formula  space group  theory  result
FeNbB  P-62m  DFT-r2SCAN  elastic shear modulus 169 GPa; tensile modulus 411 GPa
SnPbCuRh2Zr2Li  R3m  r²SCAN+rVV10  elastic shear modulus 42 GPa; tensile modulus 114 GPa
VAsO5  P1  DFT-r2SCAN  elastic shear modulus 14 GPa; tensile modulus 34 GPa
IrCa3LiO6  R-3c  DFT-r2SCAN  elastic shear modulus 57 GPa; tensile modulus 146 GPa
NbTa4GeB2  I4/mcm  DFT-r2SCAN  elastic shear modulus 165 GPa; tensile modulus 405 GPa; Poisson ratio 0.22; ρ 13.3 g/cm^3; bulk modulus B 245 GPa; universal elastic anisotropy index 0.04
MnGa2  P4/mmm  DFT-PBEsol  elastic shear modulus 59 GPa; tensile modulus 151 GPa
Ga3CaSr  Cmcm  DFT-r2SCAN  elastic shear modulus 32.2 GPa; tensile modulus 77.9 GPa; Poisson ratio 0.21; ρ 4.30 g/cm^3; bulk modulus B 44.1 GPa; universal elastic anisotropy index 0.10
pyrite-type ZnO2  -  DFT-r2SCAN  elastic shear modulus 72 GPa; tensile modulus 188 GPa